Calculated properties

DFT-r2SCAN run on Li3TlN4O12 (space group R32) finished: me* (DOS) = 18 m_e, Nc at 300 K = 2e+21 cm^-3, energy separation to the next conduction band = 0.00 eV, effective mass of holes = 7.4 m_e, density-of-states mass md* for holes = 12 m_e, effective density of states in the valence band at 300 K = 1.1e+21 cm^-3
r2SCAN+U run on V2CrKO7 (space group P2/c) finished: me* (DOS) = 6.5 m_e, Nc at 300 K = 4.1e+20 cm^-3, separation between the lowest conduction band and the next one of the same spin = 0.04 eV, separation between the spin-up and spin-down conduction band minima = 0.03 eV, effective mass of holes = 12 m_e, density-of-states mass md* for holes = 14 m_e
r2SCAN+rVV10 run on C12H16O2 (space group P21/c) finished: me* (DOS) = 5.3 m_e, Nc at 300 K = 3e+20 cm^-3, energy separation to the next conduction band = 0.00 eV, effective mass of holes = 7.0 m_e, density-of-states mass md* for holes = 9.8 m_e, effective density of states in the valence band at 300 K = 7.7e+20 cm^-3
DFT-r2SCAN run on Sr2CuTaO6 (space group Fm-3m) finished: me* (DOS) = 9.1 m_e, Nc at 300 K = 6.9e+20 cm^-3, separation between the lowest conduction band and the next one of the same spin = 0.00 eV, effective mass of holes = 1.5 m_e, density-of-states mass md* for holes = 5.4 m_e, effective density of states in the valence band at 300 K = 3.2e+20 cm^-3
r2SCAN+rVV10 run on C8H12ClNO2 (space group Cc) finished: me* (DOS) = 6.7 m_e, Nc at 300 K = 4.4e+20 cm^-3, energy separation to the next conduction band = 0.28 eV, effective mass of holes = 5.4 m_e, density-of-states mass md* for holes = 8.4 m_e, effective density of states in the valence band at 300 K = 6.1e+20 cm^-3
r2SCAN+U+rVV10 run on alpha-vanadyl sulfate (space group P4/n) finished: me* (DOS) = 2.3 m_e, Nc at 300 K = 9e+19 cm^-3, separation between the lowest conduction band and the next one of the same spin = 0.00 eV, separation between the spin-up and spin-down conduction band minima = 0.77 eV, effective mass of holes = 8.0 m_e, density-of-states mass md* for holes = 5.5 m_e